compound	symmetry	system	method	remark	result
Hf<sub>4</sub>C<sub>3</sub>P	R-3m	-	r²SCAN	-	d<sub>NN</sub>(Hf–C) 2.27 Å; d<sub>NN</sub>(Hf–P) 2.62 Å
RhNiB	F-43m	-	r²SCAN	-	bare intraband plasma frequency ħω_p 7.17 eV; lowest plasmon frequency 8.92 eV; plasmonic quality factor −ε<sub>1</sub>/ε<sub>2</sub> at 633 nm 0.62; opaque-surface solar absorptance α<sub>sol</sub> 35 %; visible light transmission (VLT) through a 10 nm film 29 %; mean imaginary dielectric constant ε₂ due to interband transitions at wavelengths of 800 to 2500 nm 22
AlCr2Se4	Fd-3m	-	r²SCAN	-	imaginary dielectric function ε<sub>2</sub> (interband only) at 3 eV 3.4; imaginary dielectric function ε<sub>2</sub> (interband only) at 5 eV 9.0
TiCr<sub>2</sub>LiO<sub>6</sub>	P1	-	r²SCAN+U	-	effective mass of holes at 23° to the c-axis 1.9 m_e; hole effective mass m<sub>h</sub>* at 22° from the b* axis 3.4 m_e; valence-band hole effective mass at an angle of 21° to a 8.8 m_e
OsTi<sub>7</sub>Zn<sub>8</sub>N<sub>16</sub>	P1	-	r²SCANh	-	crystal density 5.56 g/cm3; energy above the lowest-energy combination of other phases 84 meV/atom
Au<sub>2</sub>La<sub>2</sub>Ca	P4/mbm	-	r²SCAN	-	ε<sub>1</sub> at 633 nm -8.3; imaginary permittivity ε″ at 633 nm 12
AlMnRu<sub>2</sub>	P4/mmm	-	r²SCAN	-	bare intraband plasma frequency ħω_p 4.82 eV; lowest principal unscreened plasma frequency 4.64 eV; lowest plasmon frequency 20.02 eV; plasmonic quality factor −ε<sub>1</sub>/ε<sub>2</sub> at 633 nm 0.03; opaque-surface solar absorptance α<sub>sol</sub> 41 %; visible light transmission (VLT) through a 10 nm film 24 %
CsBr(100) on an InGaO<sub>3</sub>(11-20) substrate	-	-	r²SCAN+rVV10	-	interfacial work of separation 0.454 J/m2; minimum distance across the interface d<sub>min</sub> 2.48 Å; interface dipole 0.180 eV
In<sub>4</sub>Ga<sub>2</sub>AsSb<sub>5</sub>	Pmm2	-	BEEF-vdW	doubtful: it includes the strain energy of another functional's geometry	formation energy per atom -0.12 eV atom⁻¹
amorphous Hf80Y12Sr8 oxynitride with 6% N	-	-	r²SCAN+rVV10	a learned potential made the glass	volumetric mass density 8.44 g/cm3
Bi<sub>2</sub>GaScS<sub>6</sub>	Pm	-	WC	-	atomic volume 24.1 Å³/atom
Ga<sub>2</sub>Sr<sub>3</sub>O<sub>5</sub>Cl<sub>2</sub>	P2<sub>1</sub>2<sub>1</sub>2<sub>1</sub>	-	r²SCAN	-	hull distance 0.0 meV/atom; cohesion energy 5.01 eV atom⁻¹; crystal density 4.19 g/cm3
AgYCaTe<sub>3</sub>	Cmcm	-	r²SCAN + spin-orbit coupling	-	SOC-induced valence-band spin splitting 0.00 meV; valence-band spin-splitting constant 0.00 eV Å; spin splitting of the conduction band 0.00 meV; spin-splitting coefficient α for conduction electrons 0.00 eV Å
PtU	Cmcm	(001) plane strained biaxially by +3.6%	PBEsol+SOC	doubtful: a label or description may not fit the structure that was computed	highest spin moment of any atom 0.667 Bohr magnetons
Al<sub>2</sub>Pt<sub>3</sub>La	Cmcm	-	r²SCAN	-	Al 3p PDOS per atom integrated over occupied states 2.1; occupied Al 3p band center relative to the Fermi level -3.99 eV
GaPt<sub>2</sub>Ti<sub>2</sub>Sb	I-42d	(001) surface, terminated by a half layer of Pt, with Ti<sub>2</sub>GaSb beneath, from the bulk band edges	HSE	-	E<sub>vac</sub> − E<sub>CBM</sub> 3.44 eV